Simulation summary

cubic Cs2AgBiI6 [Fm-3m, no. 225] by PBE → volume of the conventional unit cell 1838 Å³, number of formula units Z 4
U2O2Te [I4/mmm] by r²SCAN → unit cell volume 202.3 Å³, number of atoms in the cell 10, volume per atom 20.23 Å³
delta′-Ti2N by SevenNet-l3i5 (machine-learned potential) → unit cell volume (Z = 4) 153.1 Å³
Cu2BeSnS4 [I-42m] by r²SCAN → unit-cell volume 293.0 Å³, number of formula units Z 2
fluorite-type PtSn2 by optB86b-vdW → volume of the conventional unit cell (12 atoms) 275.7 Å³
monoclinic La3Au2Pb4 [C2/m, no. 12] by PBEsol → unit-cell volume 509.6 Å³, number of atoms in the cell 18, volume per atom 28.31 Å³
orthorhombic Ni3Pd [Pmm2, no. 25] by PET-OMat-S (machine-learned potential) → conventional cell volume (Z = 1) 48.33 Å³
Sc5Sb4S [I4/mmm] by HSEsol → conventional cell volume 461.7 Å³, number of atoms in the cell 20
orthorhombic Si2BiO3 [Cmcm, no. 63] by LDA → unit cell volume (Z = 4) 420.1 Å³, volume per atom 17.51 Å³
RbZnInAs2 [C2/m] by HSE06 → unit cell volume (20 atoms) 592.4 Å³, volume per atom 29.62 Å³
orthorhombic V4W3Al [Pmmm, no. 47] by r²SCAN → volume of the conventional unit cell (Z = 1) 115.0 Å³
rhombohedral Sc4In3N7 [R3m, no. 160] by BEEF-vdW → unit-cell volume (hexagonal axes, 42 atoms) 514.0 Å³
IrRhPt4Al6 [I4/mmm] by PBEsol → unit-cell volume 337.5 Å³, number of formula units Z 2
trigonal HgZnSSe [P3m1, no. 156] by Stillinger-Weber (force field) → conventional cell volume 96.04 Å³, number of formula units Z 1, volume per atom 24.01 Å³
monoclinic Sc2GaAlN4 [Cm, no. 8] by PBE → unit cell volume (16 atoms) 166.3 Å³
orthorhombic Al2In2NPAs2 [Pmm2, no. 25] by PET-OMAD-S (machine-learned potential) → unit cell volume 167.1 Å³, number of formula units Z 1
tetragonal Sc2MnCdC [P4/mmm, no. 123] by LDA (remark: not the ground state; doubtful) → conventional cell volume 74.93 Å³, number of atoms in the cell 5
monoclinic GeSi2O6 [C2, no. 5] by PBEsol → volume of the conventional unit cell (Z = 2) 236.3 Å³
rock salt SnTe [Fm-3m, no. 225] by PET-MAD-S 1.6 (machine-learned potential) → unit-cell volume 260.5 Å³, number of formula units Z 4
monoclinic KEuSiS4 [P2_1, no. 4] by PBE0 → unit cell volume (Z = 2) 361.9 Å³
tetragonal TaCuGeSi [P4/nmm, no. 129] by HSE06 → volume of the conventional unit cell 116.1 Å³, number of atoms in the cell 8
rhombohedral Sc2ON [R-3m, no. 166] by r²SCAN → conventional cell volume (hexagonal axes, Z = 3) 134.0 Å³
tetragonal HfZr2N3 [I4/mmm, no. 139] by PW91 → unit-cell volume (12 atoms) 144.8 Å³, volume per atom 12.07 Å³
ScTiTa2CN3 [P3m1] by r²SCAN → volume of the conventional unit cell 84.08 Å³, number of formula units Z 1
NbPt [Amm2] by PET-MAD-S 1.6 (machine-learned potential) → volume of the conventional unit cell (12 atoms) 199.5 Å³
orthorhombic Nb6Cu4Ga3 [P2_12_12_1, no. 19] by PBEsol → volume of the conventional unit cell 764.9 Å³, number of atoms in the cell 52
tetragonal YbFeNiGe2 [I-4m2, no. 119] by r²SCAN → conventional cell volume 163.2 Å³, number of formula units Z 2
trigonal Fe3Pt2Ni5 [P3m1, no. 156] by MACE-MPA-0 (machine-learned potential) → volume of the conventional unit cell (10 atoms) 126.3 Å³
tetragonal Sc2Rh4CdAl [P4/mmm, no. 123] by MACE-MPA-0 (machine-learned potential) → volume of the conventional unit cell 127.3 Å³, number of atoms in the cell 8
monoclinic Ti2MoSi2 [C2/m, no. 12] by HSEsol → unit cell volume (10 atoms) 143.3 Å³
orthorhombic HfZrTi2O8 [Cmm2, no. 35] by PBE → volume of the unit cell 283.2 Å³, number of formula units Z 2
Ba2CaSiO5 [P-42m] by MACE-MPA-0 (machine-learned potential) → cell volume (9 atoms) 156.8 Å³, volume per atom 17.43 Å³